Task: estimate the r2SCAN meta-GGA result for B4HfIr3 in P63/m, #176.
Answer: absorption of a small sphere in water (400 to 700 nm) 8.2 μm²/μm³ and absorption of a small sphere in water (700 to 1350 nm) 4.4 μm²/μm³

Task: estimate the r²SCAN+rVV10 result for 2H-NbS2 in P63/mmc.
Answer: absorption of a small sphere in water (400 to 700 nm) 23 μm²/μm³ and absorption of a small sphere in water (700 to 1350 nm) 8.0 μm²/μm³

Task: estimate the r2SCAN meta-GGA result for CaTiPd6 in P4/mmm.
Answer: absorption of a small sphere in water (400 to 700 nm) 12 μm²/μm³ and absorption of a small sphere in water (700 to 1350 nm) 2.7 μm²/μm³

Task: estimate the r2SCAN meta-GGA result for Ag5Ga2Mg5 in C2/m, #12.
Answer: absorption of a small sphere in water (400 to 700 nm) 10 μm²/μm³ and absorption of a small sphere in water (700 to 1350 nm) 2.8 μm²/μm³

Q: What does r2SCAN meta-GGA give for CoSnU in P-62m, #189?
A: The absorption of a small sphere in water (400 to 700 nm) is 12 μm²/μm³ and the absorption of a small sphere in water (700 to 1350 nm) is 3.4 μm²/μm³.

Q: What does r2SCAN meta-GGA give for Au4KNa6 in P-6m2, #187?
A: The absorption of a small sphere in water (400 to 700 nm) is 40 μm²/μm³ and the absorption of a small sphere in water (700 to 1350 nm) is 11 μm²/μm³.

Q: What does r2SCAN meta-GGA give for Ag2Au5InZn2 in P4/mbm, #127?
A: The absorption of a small sphere in water (400 to 700 nm) is 17 μm²/μm³ and the absorption of a small sphere in water (700 to 1350 nm) is 2.2 μm²/μm³.

Q: What does r2SCAN meta-GGA give for FInNb4O5 in P4/mmm, #123?
A: The absorption of a small sphere in water (400 to 700 nm) is 13 μm²/μm³ and the absorption of a small sphere in water (700 to 1350 nm) is 3.1 μm²/μm³.